{"compound": "ThCN", "space_group": "C2/m, No. 12", "system": "holes", "method": "HSE06 with spin–orbit coupling", "thermoelectric power (TEP) at 600 K with doping of 1e+18 per cubic centimetre [μV K⁻¹]": 680, "thermoelectric power (TEP) at 600 K with doping of 1e+19 per cubic centimetre [μV K⁻¹]": 482, "thermoelectric power (TEP) at 600 K with doping of 1e+20 per cubic centimetre [μV K⁻¹]": 284, "thermoelectric power (TEP) at 600 K with doping of 1e+21 per cubic centimetre [μV K⁻¹]": 94}
{"compound": "Ga4GeSb2Te", "space_group": "I-42m, No. 121", "system": "electrons as charge carriers", "method": "r2SCAN with spin–orbit coupling", "remark": "The undoped crystal's own electrons and holes change the coefficient by 10 μV/K or more up to 10¹⁸ per cm³ at 600 K and up to 10¹⁹ at 900 K, and the second set's often at heavier doping and lower temperature too. Those values hang on the gap, and on giving electrons and holes the same relaxation time. r2SCAN usually makes a gap too narrow. HSE06 gives these bands a gap of 0.74 eV", "thermoelectric power (TEP) at 600 K with doping of 1e+18 per cubic centimetre [μV K⁻¹]": -384, "thermoelectric power (TEP) at 600 K with doping of 1e+19 per cubic centimetre [μV K⁻¹]": -238, "thermoelectric power (TEP) at 600 K with doping of 1e+20 per cubic centimetre [μV K⁻¹]": -108}
{"compound": "NbSbO4", "space_group": "Pnna", "system": "holes", "method": "r2SCAN with spin–orbit coupling", "thermoelectric power (TEP) at 600 K with doping of 1e+18 per cubic centimetre [μV K⁻¹]": 747, "thermoelectric power (TEP) at 600 K with doping of 1e+19 per cubic centimetre [μV K⁻¹]": 548, "thermoelectric power (TEP) at 600 K with doping of 1e+20 per cubic centimetre [μV K⁻¹]": 350, "thermoelectric power (TEP) at 600 K with doping of 1e+21 per cubic centimetre [μV K⁻¹]": 152}
{"compound": "ZnPdF6", "space_group": "R-3, No. 148", "system": "holes", "method": "HSE06 with spin–orbit coupling", "thermoelectric power (TEP) at 600 K with doping of 1e+18 per cubic centimetre [μV K⁻¹]": 818, "thermoelectric power (TEP) at 600 K with doping of 1e+19 per cubic centimetre [μV K⁻¹]": 620, "thermoelectric power (TEP) at 600 K with doping of 1e+20 per cubic centimetre [μV K⁻¹]": 422, "thermoelectric power (TEP) at 600 K with doping of 1e+21 per cubic centimetre [μV K⁻¹]": 225}
{"compound": "SrTiSi2O7", "space_group": "Cmcm, No. 63", "system": "holes", "method": "HSE06 with spin–orbit coupling", "thermoelectric power (TEP) at 600 K with doping of 1e+18 per cubic centimetre [μV K⁻¹]": 715, "thermoelectric power (TEP) at 600 K with doping of 1e+19 per cubic centimetre [μV K⁻¹]": 516, "thermoelectric power (TEP) at 600 K with doping of 1e+20 per cubic centimetre [μV K⁻¹]": 318, "thermoelectric power (TEP) at 600 K with doping of 1e+21 per cubic centimetre [μV K⁻¹]": 122}
{"compound": "Na4SnO3", "space_group": "Cc, No. 9", "system": "holes", "method": "r2SCAN with spin–orbit coupling", "thermoelectric power (TEP) at 600 K with doping of 1e+18 per cubic centimetre [μV K⁻¹]": 708, "thermoelectric power (TEP) at 600 K with doping of 1e+19 per cubic centimetre [μV K⁻¹]": 510, "thermoelectric power (TEP) at 600 K with doping of 1e+20 per cubic centimetre [μV K⁻¹]": 314, "thermoelectric power (TEP) at 600 K with doping of 1e+21 per cubic centimetre [μV K⁻¹]": 128}
{"compound": "CaVF7", "space_group": "P2_1/m, No. 11", "system": "holes", "method": "HSE06 with spin–orbit coupling", "remark": "The holes are so heavy that they may hop rather than move in bands, which the calculation assumes", "thermoelectric power (TEP) at 600 K with doping of 1e+18 per cubic centimetre [μV K⁻¹]": 847, "thermoelectric power (TEP) at 600 K with doping of 1e+19 per cubic centimetre [μV K⁻¹]": 649, "thermoelectric power (TEP) at 600 K with doping of 1e+20 per cubic centimetre [μV K⁻¹]": 450, "thermoelectric power (TEP) at 600 K with doping of 1e+21 per cubic centimetre [μV K⁻¹]": 252}
{"compound": "La6ZnGe2S14", "space_group": "P3, No. 143", "system": "electrons as charge carriers", "method": "HSE06 with spin–orbit coupling", "thermoelectric power (TEP) at 600 K with doping of 1e+18 per cubic centimetre [μV K⁻¹]": -604, "thermoelectric power (TEP) at 600 K with doping of 1e+19 per cubic centimetre [μV K⁻¹]": -406, "thermoelectric power (TEP) at 600 K with doping of 1e+20 per cubic centimetre [μV K⁻¹]": -211}
{"compound": "Ba3Ga2Sb4", "space_group": "C2/m, No. 12", "system": "electrons as charge carriers", "method": "r2SCAN with spin–orbit coupling", "remark": "The undoped crystal's own electrons and holes change the coefficient by 10 μV/K or more up to 10²⁰ per cm³ at 300 K, up to 10²⁰ at 600 K and up to 10²¹ at 900 K, and the second set's often at heavier doping and lower temperature too. Those values, of which some even have their sign reversed, hang on the overlap, and on giving electrons and holes the same relaxation time. r2SCAN can close a real gap. HSE06 gives these bands no gap", "thermoelectric power (TEP) at 600 K with doping of 1e+18 per cubic centimetre [μV K⁻¹]": 0, "thermoelectric power (TEP) at 600 K with doping of 1e+20 per cubic centimetre [μV K⁻¹]": -7, "thermoelectric power (TEP) at 600 K with doping of 1e+21 per cubic centimetre [μV K⁻¹]": -20}
{"compound": "dolomite-type SrSn(BO3)2", "system": "electrons as charge carriers", "method": "HSE06 with spin–orbit coupling", "thermoelectric power (TEP) at 600 K with doping of 1e+18 per cubic centimetre [μV K⁻¹]": -534, "thermoelectric power (TEP) at 600 K with doping of 1e+19 per cubic centimetre [μV K⁻¹]": -338, "thermoelectric power (TEP) at 600 K with doping of 1e+20 per cubic centimetre [μV K⁻¹]": -158, "thermoelectric power (TEP) at 600 K with doping of 1e+21 per cubic centimetre [μV K⁻¹]": -53}
{"compound": "Sr2Mg2As3", "space_group": "C2/m", "system": "holes", "method": "HSE06 with spin–orbit coupling", "thermoelectric power (TEP) at 600 K with doping of 1e+18 per cubic centimetre [μV K⁻¹]": 572, "thermoelectric power (TEP) at 600 K with doping of 1e+19 per cubic centimetre [μV K⁻¹]": 374, "thermoelectric power (TEP) at 600 K with doping of 1e+20 per cubic centimetre [μV K⁻¹]": 183, "thermoelectric power (TEP) at 600 K with doping of 1e+21 per cubic centimetre [μV K⁻¹]": 22}
{"compound": "MgHg2S3", "space_group": "Cmc2_1, No. 36", "system": "holes", "method": "HSE06 with spin–orbit coupling", "thermoelectric power (TEP) at 600 K with doping of 1e+18 per cubic centimetre [μV K⁻¹]": 680, "thermoelectric power (TEP) at 600 K with doping of 1e+19 per cubic centimetre [μV K⁻¹]": 482, "thermoelectric power (TEP) at 600 K with doping of 1e+20 per cubic centimetre [μV K⁻¹]": 288, "thermoelectric power (TEP) at 600 K with doping of 1e+21 per cubic centimetre [μV K⁻¹]": 123}
{"compound": "BaInTaO5", "space_group": "C2/c", "system": "electrons", "method": "HSE06 with spin–orbit coupling", "thermoelectric power (TEP) at 600 K with doping of 1e+18 per cubic centimetre [μV K⁻¹]": -491, "thermoelectric power (TEP) at 600 K with doping of 1e+19 per cubic centimetre [μV K⁻¹]": -295, "thermoelectric power (TEP) at 600 K with doping of 1e+20 per cubic centimetre [μV K⁻¹]": -123}
{"compound": "AgMgGaSe3", "space_group": "Cm, No. 8", "system": "holes", "method": "r2SCAN with spin–orbit coupling", "remark": "The undoped crystal's own electrons and holes change the coefficient by 10 μV/K or more up to 10¹⁹ per cm³ at 900 K, and the second set's often at heavier doping and lower temperature too. Those values hang on the gap, and on giving electrons and holes the same relaxation time. r2SCAN usually makes a gap too narrow. HSE06 gives these bands a gap of 1.30 eV", "thermoelectric power (TEP) at 600 K with doping of 1e+18 per cubic centimetre [μV K⁻¹]": 651, "thermoelectric power (TEP) at 600 K with doping of 1e+19 per cubic centimetre [μV K⁻¹]": 456, "thermoelectric power (TEP) at 600 K with doping of 1e+20 per cubic centimetre [μV K⁻¹]": 259, "thermoelectric power (TEP) at 600 K with doping of 1e+21 per cubic centimetre [μV K⁻¹]": 79}
{"compound": "Sr2FeH6", "space_group": "Fm-3m, No. 225", "system": "holes", "method": "r2SCAN with spin–orbit coupling", "remark": "The undoped crystal's own electrons and holes change the coefficient by 10 μV/K or more up to 10¹⁸ per cm³ at 900 K, and the second set's often at heavier doping and lower temperature too. Those values hang on the gap, and on giving electrons and holes the same relaxation time. r2SCAN usually makes a gap too narrow. HSE06 gives these bands a gap of 3.68 eV; The holes are so heavy that they may hop rather than move in bands, which the calculation assumes", "thermoelectric power (TEP) at 600 K with doping of 1e+18 per cubic centimetre [μV K⁻¹]": 967, "thermoelectric power (TEP) at 600 K with doping of 1e+19 per cubic centimetre [μV K⁻¹]": 769, "thermoelectric power (TEP) at 600 K with doping of 1e+20 per cubic centimetre [μV K⁻¹]": 570, "thermoelectric power (TEP) at 600 K with doping of 1e+21 per cubic centimetre [μV K⁻¹]": 373}
{"compound": "Li2BaCd2Ge2", "space_group": "R-3m, No. 166", "system": "electrons as charge carriers", "method": "HSE06 with spin–orbit coupling", "thermoelectric power (TEP) at 600 K with doping of 1e+18 per cubic centimetre [μV K⁻¹]": -19, "thermoelectric power (TEP) at 600 K with doping of 1e+19 per cubic centimetre [μV K⁻¹]": -19, "thermoelectric power (TEP) at 600 K with doping of 1e+20 per cubic centimetre [μV K⁻¹]": -19, "thermoelectric power (TEP) at 600 K with doping of 1e+21 per cubic centimetre [μV K⁻¹]": -14}